DFT results

Zr4Si2CN (P-3m1), (0001) plane strained biaxially by -2.25% by MACE-MPA-0 (machine-learned potential) -> frequency of the lowest Γ-point optical mode (negative values denote imaginary frequencies) 81.68 cm⁻¹
thulium copper sulfide TmCuS2 (Pnma), T = 300 K by r²SCAN -> phononic part of the thermal conductivity for heat flow along the crystallographic a axis 1.9 W/(m·K), b-direction phonon thermal conductivity kph 2.6 W/(m·K), κph ∥ c 1.8 W/(m·K)
sodium aluminum hydride NaAlH3 (Imm2) by r2SCAN shifted to the HSE06 gap -> direct optical absorption onset E_onset at 1 μm⁻¹ 3.86 eV, computed onset–gap separation (E_onset − E_gap) 0.69 eV, direct optical absorption onset E_onset at 10 μm⁻¹ 4.21 eV, direct contribution to the absorption coefficient at 589 nm 0.00 per μm, theoretical maximum power conversion efficiency of a 0.5 μm thick solar cell from direct absorption 0.1 %
SiAs4Te7 (P-3m1), holes by HSE06 + spin-orbit coupling -> Seebeck coefficient at 900 K and a carrier concentration of 1e+21 cm⁻³ 50 uV/K
magnesium cadmium tin oxide Mg2CdSn3O6 (Cm) by HSE06+D3 -> minimum first-shell coordination distance d_min of Sn 2.087 Å, maximum first-shell bond length around tin 2.195 Å
Li2B2O8H4 (P21/c) by r2SCAN+rVV10 -> effective electron mass in the b direction 0.94 mₑ, electron effective mass at 23° from c* 1.3 mₑ, electron effective mass at 10° from [10−1] 2.9 mₑ
alpha-samarium metaborate by r²SCAN -> C44 99.7 GPa, C55 99.3 GPa, C66 49.4 GPa, C15 41.7 GPa, C25 30.9 GPa, C35 42.0 GPa
ordered Hg0.5Cd0.25Zn0.25S (I-42m), interchange of one Cd atom and one Hg atom, charge: 0 by r²SCAN -> swap energy ΔE_swap for two nearby atoms -0.01 eV
intermetallic BaCa2Bi2 (P-3m1), n-type carriers by HSE06 + spin-orbit coupling -> Seebeck coefficient at room temperature and a carrier concentration of 1e+18 cm⁻³ -526 uV/K, Seebeck coefficient at room temperature and a carrier concentration of 1e+19 cm⁻³ -330 uV/K, Seebeck coefficient at room temperature and a carrier concentration of 1e+20 cm⁻³ -152 uV/K, Seebeck coefficient at room temperature and a carrier concentration of 1e+21 cm⁻³ -39 uV/K
ordered LaFeSi0.75Ge1.25 (Cm) by r²SCAN -> mean atomic volume 18.7 Å³ per atom
K2SiAs2 (Ibam), mobile holes (h⁺) by HSE06 + spin-orbit coupling -> Seebeck coefficient at room temperature and a carrier concentration of 1e+18 cm⁻³ 554 uV/K, Seebeck coefficient at room temperature and a carrier concentration of 1e+19 cm⁻³ 358 uV/K, Seebeck coefficient at room temperature and a carrier concentration of 1e+20 cm⁻³ 178 uV/K, Seebeck coefficient at room temperature and a carrier concentration of 1e+21 cm⁻³ 59 uV/K
barium orthoborate (R-3c) by r²SCAN -> valence-band hole effective mass within the ab plane 15 mₑ, hole effective mass along c 19 mₑ
Sc2Hf (C2/m) by r²SCAN (remark: metallic, and in good metals electrons carry most of the heat) -> bulk modulus divided by modulus of rigidity 1.54, longitudinal wave speed cL 4.61 km/s, shear wave velocity 2.72 km/s, average sound velocity 3.01 km/s, θD 312 K, κL,min 0.68 W/(m·K)
lithium lanthanum double tungstate (P-1) by r²SCAN -> formation energy relative to the convex hull 0.0 meV/atom, cohesive energy 6.43 eV atom⁻¹, density 6.64 g/cc, SOC-corrected formation energy -2.736 eV atom⁻¹
orthorhombic Si2N2O(110) on top of trigonal TiS2(0001) by r2SCAN+rVV10 with HSE06 band edges -> valence band step from TiS2 to Si2N2O -1.48 eV, conduction band step from TiS2 to Si2N2O 4.56 eV
zirconium(IV) sulfide (R-3m), point defect Nb(Zr) by r2SCAN+rVV10 with HSE06 band edges -> 0–0 transition energy for hole capture starting from charge state 0 1.03 eV, Franck–Condon shift for hole capture at charge 0 0.30 eV, ⟨ħω⟩ (h⁺ capture, initial q = 0) 33 meV, lower-bound Huang-Rhys factor for capture of a hole by the defect with charge 0 9.0, classical barrier for nonradiative hole capture in charge state 0 0.45 eV, emission peak energy for radiative hole capture in charge state 0 0.73 eV
rhombohedral barium titanium oxide by GGA-PBEsol -> ΔHf -3.22 eV atom⁻¹ [measured: BaTiO3 (P4mm): formation enthalpy = -1659.8 kJ/mol, or -3.4405 eV/atom (298 K)]
Cu3PS4 (I-42m), electrons by HSE06 + spin-orbit coupling -> Seebeck coefficient at 900 K and a carrier concentration of 1e+18 cm⁻³ -681 uV/K, Seebeck coefficient at 900 K and a carrier concentration of 1e+19 cm⁻³ -483 uV/K, Seebeck coefficient at 900 K and a carrier concentration of 1e+20 cm⁻³ -292 uV/K, Seebeck coefficient at 900 K and a carrier concentration of 1e+21 cm⁻³ -140 uV/K
ordered TaAl1.5In0.5 (Fmmm) by PET-MAD-S 1.6 (machine-learned potential) -> frequency of the lowest Γ-point optical mode (negative values denote imaginary frequencies) -82.17 cm⁻¹
Zn4OS3 (P-43m) by r²SCAN -> average frequency weighted by the Zn partial VDOS 155 cm⁻¹, average frequency weighted by the O partial VDOS 389 cm⁻¹, average frequency weighted by the S partial VDOS 282 cm⁻¹
Nb5Ga2Sn (Fmmm) by r²SCAN -> ρλ figure of merit along the worst transport axis 24.1 ×10⁻¹⁶ Ω m²
Ca3Ga4Ge2 (C2/m), (100) surface, ending in half a plane of Ca over Ga by r²SCAN -> direction-averaged surface stress (tensile positive) 0.2 N/m
CuYOSe (P4/nmm) by r²SCAN -> optical dielectric constant 7.00, phonon contribution to the static permittivity 12.0, refractive index (RI) 2.65, birefringence 0.206, R (below Eg) 0.204, electronic polarizability 10.4 Å³ per formula unit
intermetallic Pd2Zn13 (C2/m) by r²SCAN -> palladium 4d density of states at the Fermi energy per eV per palladium atom 0.13, zinc 3d density of states at the Fermi energy per eV per zinc atom 0.005